Computed values

Q: What does r2SCAN give for ZnSc2Ge2 (space group P4/mbm)?
A: The Ge 4p orbital occupancy per atom is 3.3 and the occupied Ge 4p band centre relative to E_F is -3.34 eV.

Q: What does r2SCAN give for perovskite calcium hafnium sulfide?
A: The Hf 5d orbital occupancy per atom is 2.6, the S 3p orbital occupancy per atom is 4.9 and the centre of gravity of the occupied S 3p states with respect to the top of the valence band is -2.13 eV.

Task: estimate the r2SCAN+rVV10 result for Ce3Na3GeS8 (space group R-3m).
Answer: Ce 5d orbital occupancy per atom 2.0, Ce 4f orbital occupancy per atom 1.0, occupied Ce 4f band centre relative to E_F -1.14 eV, Ge 4s orbital occupancy per atom 1.9, occupied Ge 4s band centre relative to E_F -6.00 eV and Ge 4p orbital occupancy per atom 1.8

Q: What does r2SCAN+rVV10 give for GeOF2 (space group C2/m)?
A: The Ge 4s orbital occupancy per atom is 0.5, the centre of gravity of the occupied Ge 4s states with respect to the top of the valence band is -6.61 eV, the Ge 4p orbital occupancy per atom is 0.8, the centre of gravity of the occupied Ge 4p states with respect to the top of the valence band is -3.57 eV, the O 2p orbital occupancy per atom is 4.9 and the centre of gravity of the occupied O 2p states with respect to the top of the valence band is -1.66 eV.

Q: What does r2SCAN give for GaZn3Ag2 (space group P-1)?
A: The Ag 4d orbital occupancy per atom is 9.8, the occupied Ag 4d band centre relative to E_F is -5.60 eV, the Zn 3d orbital occupancy per atom is 10, the occupied Zn 3d band centre relative to E_F is -7.94 eV, the Ga 4s orbital occupancy per atom is 1.6 and the occupied Ga 4s band centre relative to E_F is -6.77 eV.

Task: estimate the r2SCAN+U result for Fe2PaTiO6 (space group P1).
Answer: Ti 3d orbital occupancy per atom 2.1, centre of gravity of the occupied Ti 3d states with respect to the top of the valence band -3.14 eV, O 2p orbital occupancy per atom 4.9 and centre of gravity of the occupied O 2p states with respect to the top of the valence band -4.80 eV

Task: estimate the r2SCAN result for InZn8Ni4 (space group I4/mmm).
Answer: In 5p orbital occupancy per atom 3.1 and occupied In 5p band centre relative to E_F -4.00 eV

Q: What does r2SCAN+U give for Pu2TlNaCl8 (space group P2/m)?
A: The Cl 3p orbital occupancy per atom is 5.4 and the centre of gravity of the occupied Cl 3p states with respect to the top of the valence band is -2.52 eV.

Q: What does r2SCAN give for antiperovskite InNi3N?
A: The N 2p orbital occupancy per atom is 4.3 and the occupied N 2p band centre relative to E_F is -6.39 eV.

Task: estimate the r2SCAN+rVV10 result for CsYSnI6 (space group P312).
Answer: Cs 5p orbital occupancy per atom 6.0, centre of gravity of the occupied Cs 5p states with respect to the top of the valence band -7.80 eV, Y 4d orbital occupancy per atom 1.8, Sn 5s orbital occupancy per atom 2.0, centre of gravity of the occupied Sn 5s states with respect to the top of the valence band -5.11 eV and Sn 5p orbital occupancy per atom 1.6

Task: estimate the r2SCAN+U result for Co4Cu4Sr5Ba3O24 (space group Cm).
Answer: O 2p orbital occupancy per atom 5.0 and occupied O 2p band centre relative to E_F -2.19 eV

Q: What does r2SCAN give for Ga5Ag2Mg4 (space group P2/m)?
A: The Ag 4d orbital occupancy per atom is 9.8, the occupied Ag 4d band centre relative to E_F is -5.65 eV, the Ga 4s orbital occupancy per atom is 1.4, the occupied Ga 4s band centre relative to E_F is -6.06 eV, the Ga 4p orbital occupancy per atom is 2.6 and the occupied Ga 4p band centre relative to E_F is -3.35 eV.